Computed values

With DFT-r2SCAN, we obtain for YMg2Si2 (I4/mmm) an yttrium 4d density of states at the Fermi energy per eV per yttrium atom of 0.76 and a silicon 3p density of states at the Fermi energy per eV per silicon atom of 0.32.
Calculations on Ru2Ir (Pnma, no. 62) with DFT-r2SCAN yield a ruthenium 4d density of states at the Fermi energy per eV per ruthenium atom of 0.76 and an iridium 5d density of states at the Fermi energy per eV per iridium atom of 0.60.
With DFT-r2SCAN, we obtain for YNiRuGe2 (I-4m2, no. 119) an yttrium 4d density of states at the Fermi energy per eV per yttrium atom of 0.56, a nickel 3d density of states at the Fermi energy per eV per nickel atom of 0.43, a ruthenium 4d density of states at the Fermi energy per eV per ruthenium atom of 0.69, a germanium 4s density of states at the Fermi energy per eV per germanium atom of 0.026 and a germanium 4p density of states at the Fermi energy per eV per germanium atom of 0.19.
With DFT-r2SCAN, we obtain for Ba2MgCu3Sn4 (P-4m2) a barium 5d density of states at the Fermi energy per eV per barium atom of 0.43, a copper 3d density of states at the Fermi energy per eV per copper atom of 0.15, a tin 5s density of states at the Fermi energy per eV per tin atom of 0.046 and a tin 5p density of states at the Fermi energy per eV per tin atom of 0.63.
Calculations on Rh4AsP (P4/mmm, no. 123) with DFT-r2SCAN yield a rhodium 4d density of states at the Fermi energy per eV per rhodium atom of 0.36, an arsenic 4s density of states at the Fermi energy per eV per arsenic atom of 0.035, an arsenic 4p density of states at the Fermi energy per eV per arsenic atom of 0.13 and a phosphorus 3p density of states at the Fermi energy per eV per phosphorus atom of 0.13.
With DFT-r2SCAN, we obtain for BaAu2Zn4 (Pnma, no. 62) a barium 5d density of states at the Fermi energy per eV per barium atom of 0.72, a gold 5d density of states at the Fermi energy per eV per gold atom of 0.052 and a zinc 3d density of states at the Fermi energy per eV per zinc atom of 0.005.
With DFT-r2SCAN, we obtain for V6PtSi (Pm-3, no. 200) a vanadium 3d density of states at the Fermi energy per eV per vanadium atom of 1.57, a platinum 5d density of states at the Fermi energy per eV per platinum atom of 0.43 and a silicon 3p density of states at the Fermi energy per eV per silicon atom of 0.27.
Calculations on In2Ga7Sn (Cmmm, no. 65) with DFT-r2SCAN yield an indium 5s density of states at the Fermi energy per eV per indium atom of 0.10, an indium 5p density of states at the Fermi energy per eV per indium atom of 0.30, a gallium 4s density of states at the Fermi energy per eV per gallium atom of 0.095, a gallium 4p density of states at the Fermi energy per eV per gallium atom of 0.28, a tin 5s density of states at the Fermi energy per eV per tin atom of 0.079 and a tin 5p density of states at the Fermi energy per eV per tin atom of 0.36.
With DFT-r2SCAN, we obtain for Mo5Ge3C (P6_3/mcm, no. 193) a molybdenum 4d density of states at the Fermi energy per eV per molybdenum atom of 1.07, a germanium 4s density of states at the Fermi energy per eV per germanium atom of 0.019, a germanium 4p density of states at the Fermi energy per eV per germanium atom of 0.067 and a carbon 2p density of states at the Fermi energy per eV per carbon atom of 0.047.
Calculations on La3Co3In (Cmcm, no. 63) with DFT-r2SCAN yield a lanthanum 5d density of states at the Fermi energy per eV per lanthanum atom of 0.55, a lanthanum 4f density of states at the Fermi energy per eV per lanthanum atom of 0.075, a cobalt 3d density of states at the Fermi energy per eV per cobalt atom of 0.70, an indium 5s density of states at the Fermi energy per eV per indium atom of 0.032 and an indium 5p density of states at the Fermi energy per eV per indium atom of 0.56.
With DFT-r2SCAN, we obtain for Y8SiSe4S3 (R-3m, no. 166) an yttrium 4d density of states at the Fermi energy per eV per yttrium atom of 0.66, a silicon 3p density of states at the Fermi energy per eV per silicon atom of 0.11, a selenium 4p density of states at the Fermi energy per eV per selenium atom of 0.084 and a sulfur 3p density of states at the Fermi energy per eV per sulfur atom of 0.054.
Calculations on YAg8Ga4 (I4/mmm) with DFT-r2SCAN yield an yttrium 4d density of states at the Fermi energy per eV per yttrium atom of 1.04, a silver 4d density of states at the Fermi energy per eV per silver atom of 0.051, a gallium 4s density of states at the Fermi energy per eV per gallium atom of 0.065 and a gallium 4p density of states at the Fermi energy per eV per gallium atom of 0.32.
Calculations on Ba2IrN2 (I4/mmm, no. 139) with DFT-r2SCAN yield a barium 5d density of states at the Fermi energy per eV per barium atom of 0.52, an iridium 5d density of states at the Fermi energy per eV per iridium atom of 0.97 and a nitrogen 2p density of states at the Fermi energy per eV per nitrogen atom of 0.40.
Calculations on Sn5Sb4Se (I4/mmm, no. 139) with r2SCAN+rVV10 yield a tin 5s density of states at the Fermi energy per eV per tin atom of 0.12, a tin 5p density of states at the Fermi energy per eV per tin atom of 0.25, an antimony 5s density of states at the Fermi energy per eV per antimony atom of 0.032, an antimony 5p density of states at the Fermi energy per eV per antimony atom of 0.38 and a selenium 4p density of states at the Fermi energy per eV per selenium atom of 0.17.
Calculations on W5Mo6Al (Immm) with DFT-r2SCAN yield a tungsten 5d density of states at the Fermi energy per eV per tungsten atom of 0.28, a molybdenum 4d density of states at the Fermi energy per eV per molybdenum atom of 0.88 and an aluminum 3p density of states at the Fermi energy per eV per aluminum atom of 0.23.
Calculations on SrZrSb2 (R-3m) with r2SCAN+rVV10 yield a strontium 4d density of states at the Fermi energy per eV per strontium atom of 0.13, a zirconium 4d density of states at the Fermi energy per eV per zirconium atom of 0.33, an antimony 5s density of states at the Fermi energy per eV per antimony atom of 0.002 and an antimony 5p density of states at the Fermi energy per eV per antimony atom of 0.13.
With DFT-r2SCAN, we obtain for Pt3Cu4Au2 (C2/m, no. 12) a platinum 5d density of states at the Fermi energy per eV per platinum atom of 0.46, a copper 3d density of states at the Fermi energy per eV per copper atom of 0.14 and a gold 5d density of states at the Fermi energy per eV per gold atom of 0.090.
Calculations on LaCuGa2 (Cmmm) with DFT-r2SCAN yield a lanthanum 5d density of states at the Fermi energy per eV per lanthanum atom of 1.09, a lanthanum 4f density of states at the Fermi energy per eV per lanthanum atom of 0.088, a copper 3d density of states at the Fermi energy per eV per copper atom of 0.20, a gallium 4s density of states at the Fermi energy per eV per gallium atom of 0.037 and a gallium 4p density of states at the Fermi energy per eV per gallium atom of 0.51.
With DFT-r2SCAN, we obtain for Mg3RuPd2Sn3 (P-62m, no. 189) a ruthenium 4d density of states at the Fermi energy per eV per ruthenium atom of 1.04, a palladium 4d density of states at the Fermi energy per eV per palladium atom of 0.14, a tin 5s density of states at the Fermi energy per eV per tin atom of 0.074 and a tin 5p density of states at the Fermi energy per eV per tin atom of 0.41.
Calculations on Ca2RhSnGe (C2/m, no. 12) with DFT-r2SCAN yield a calcium 3d density of states at the Fermi energy per eV per calcium atom of 0.27, a rhodium 4d density of states at the Fermi energy per eV per rhodium atom of 0.43, a tin 5s density of states at the Fermi energy per eV per tin atom of 0.021, a tin 5p density of states at the Fermi energy per eV per tin atom of 0.40, a germanium 4s density of states at the Fermi energy per eV per germanium atom of 0.018 and a germanium 4p density of states at the Fermi energy per eV per germanium atom of 0.33.
With DFT-r2SCAN, we obtain for Ti6C3P (P21/m) a titanium 3d density of states at the Fermi energy per eV per titanium atom of 0.60, a carbon 2p density of states at the Fermi energy per eV per carbon atom of 0.060 and a phosphorus 3p density of states at the Fermi energy per eV per phosphorus atom of 0.047.
With DFT-r2SCAN, we obtain for Ni2RhPt9 (P4/mmm, no. 123) a nickel 3d density of states at the Fermi energy per eV per nickel atom of 1.73, a rhodium 4d density of states at the Fermi energy per eV per rhodium atom of 1.16 and a platinum 5d density of states at the Fermi energy per eV per platinum atom of 0.97.
Calculations on HfCuBi (I4/mmm, no. 139) with r2SCAN+rVV10 yield a hafnium 5d density of states at the Fermi energy per eV per hafnium atom of 0.77, a copper 3d density of states at the Fermi energy per eV per copper atom of 0.071, a bismuth 6s density of states at the Fermi energy per eV per bismuth atom of 0.020 and a bismuth 6p density of states at the Fermi energy per eV per bismuth atom of 0.17.
Calculations on BaPd2As (I4_1/amd, no. 141) with r2SCAN+rVV10 yield a barium 5d density of states at the Fermi energy per eV per barium atom of 0.13, a palladium 4d density of states at the Fermi energy per eV per palladium atom of 0.22, an arsenic 4s density of states at the Fermi energy per eV per arsenic atom of 0.006 and an arsenic 4p density of states at the Fermi energy per eV per arsenic atom of 0.43.